Simulation summary

1. Pt(001)/Sr-terminated orthorhombic perovskite-type SrZrO3(101): r2SCAN+rVV10 (remark: this method failed a lab check: a work of adhesion's change between two substrates) work of separation 1.54 J/m², interfacial work of adhesion (bounded above by 2γ of the metal) 1.54 J/m², contact angle 113 degrees
2. Hf2Au3Rh (space group P4mm): LDA mean atomic volume 17 Å3/atom